Computed values

MgRhGa (I4mm)
functional: r2SCAN
unit cell volume (6 atoms): 91.80 Å³

tetragonal C2TaTi (#123)
functional: PBE
unit-cell volume: 43.00 Å³
number of formula units Z: 1